melt-quenched amorphous GaO (atomic ratio Ga:O = 40:60), H at the O position, mean over sites by DFT-HSE06 (remark: this method missed its lab check; a learned potential made the glass) => vertical level position in the gap measured from EV, charge change 0 to +1 2.33 eV, vertical charge transition level below the CBM, charge 0 to +1 1.43 eV, vertical level position in the gap measured from EV, charge change -1 to 0 1.58 eV, vertical charge transition level below the CBM, charge -1 to 0 2.18 eV
Lu(CH3ON)2(HCO2)3 (space group C2) by DFT-r2SCAN => mean N Bader volume 16.6 Å3, mean H Bader volume 4.6 Å3, mean Lu Bader volume 11.6 Å3, mean C Bader volume 6.2 Å3, mean O Bader volume 15.2 Å3
CsHgScI6 (space group C2) by r2SCAN+rVV10 => 5p-projected electron count per Cs site in the occupied bands 6.0, normalized first moment of the occupied Cs 5p projected density of states about the VBM -7.42 eV, 5d-projected electron count per Hg site in the occupied bands 10, normalized first moment of the occupied Hg 5d projected density of states about the VBM -6.07 eV, 3d-projected electron count per Sc site in the occupied bands 1.6, 5p-projected electron count per I site in the occupied bands 5.4
KTbSiS4 (space group No. 4) by DFT-HSE06 (remark: 4f levels left out) => theoretical band gap 3.78 eV
YWN3 (space group No. 15), vacant W site, in the growth that favours it most by r2SCAN with HSE06 band edges (remark: further charges may be stable) => formation energy E_f of the defect with charge -2 for a Fermi level at the top of the valence band 11.12 eV, formation energy E_f of the defect with charge -3 for a Fermi level at the top of the valence band 14.46 eV, formation energy E_f of the defect with charge -4 for a Fermi level at the top of the valence band 18.31 eV, formation energy E_f of the defect with charge -5 for a Fermi level at the top of the valence band 21.91 eV, formation energy E_f of the defect with charge -6 for a Fermi level at the top of the valence band 24.73 eV
tetragonal AlInP2 (100) [zincblende (110)]/monoclinic V2Se9 (110) stack by r2SCAN+rVV10 with HSE06 band edges => valence band lineup (AlInP2 measured from V2Se9) 0.169 eV, conduction band lineup (AlInP2 measured from V2Se9) 0.823 eV
ScWRh6 (space group No. 123) by DFT-r2SCAN => EFG tensor eigenvalue Vzz for Sc 0.07 ×10²¹ V/m², EFG asymmetry parameter η at the Sc site 0.00, Sc quadrupolar coupling magnitude 0.357 MHz, position of the highest-frequency peak in the scandium NQR spectrum 0.077 MHz, EFG tensor eigenvalue Vzz for W 0.73 ×10²¹ V/m², EFG asymmetry parameter η at the W site 0.00
VFeNiRh (space group No. 47) by DFT-r2SCAN => CIELAB lightness L* 86, CIE 1976 a* coordinate -1, CIE 1976 b* coordinate 0.00, CIELAB chroma C* 1